Computed values

When Zn2GeSiAs4 in I-42m is calculated with r²SCAN, the energy above hull is 35 meV/atom, the cohesive energy is 3.09 eV/atom and the density is 5.02 g/cm³.
When the inner-shell 3d electrons of Te atoms in HfTe3 in P21/m (reference: NiTe2, in space group 164) is calculated with r²SCAN, the binding energy from the Fermi level is 572.13 eV, the binding energy shift is -0.49 eV, the initial state part of the shift is -0.89 eV and the screening part of the shift is 0.39 eV.
We ran GGA-PBEsol on RhAsS in Pmn21 and found that its volume is 16.5 Å³/atom.
We ran r2SCAN+rVV10 on KTmSe2 in R-3m and found that its field gradient Vzz (K) is -1.63 ×10²¹ V/m², its field gradient's asymmetry (K) is 0.00, its quadrupole coupling size (K) is 2.38 MHz, its highest NQR line (K) is 1.19 MHz, its field gradient Vzz (Se) is -0.27 ×10²¹ V/m² and its field gradient's asymmetry (Se) is 0.00.
When CaGe4O9 in C2 is calculated with r²SCAN, the energy of formation is -2.06 eV/atom.
When the (001) surface of Th3UC4 in P4/mmm is calculated with r2SCAN+rVV10, the surface energy is 1.11 J/m2.
We ran r²SCAN on Cs3Mo2O8H in C2/m and found that its electron mass (along b) is 3.0 m_e, its electron mass (at 18° from c) is 3.0 m_e and its electron mass (at 18° from the normal to the bc plane) is 17 m_e.
We ran r²SCAN on Ba2ZnGa3Sn4 in P-4m2 and found that its mean interband ε2 from 800 to 2500 nm is 23.
We ran r2SCAN+rVV10 on RbDyS2 in R-3m (at 300 K) and found that its frequency below which heat is carried in 100 nm grains (50%) is 65 cm-1 and its frequency below which heat is carried in 100 nm grains (90%) is 118 cm-1.
We ran r²SCAN on Sc2Co5ZnSi2 in P4/mbm and found that its nearest neighbours (Co–Si) is 2.24 Å, its nearest neighbours (Co–Zn) is 2.55 Å and its nearest neighbours (Sc–Si) is 2.62 Å.
When BaAg2SnTe3Se in P1 is calculated with r2SCAN+rVV10, the energy above hull is 40 meV/atom, the cohesive energy is 3.46 eV/atom, the density is 6.04 g/cm³ and the formation energy with spin-orbit coupling is -0.680 eV/atom.
When MgHf3Rh4 in R-3m is calculated with r²SCAN, the nearest neighbours (Hf–Rh) is 2.71 Å and the nearest neighbours (Mg–Rh) is 2.82 Å.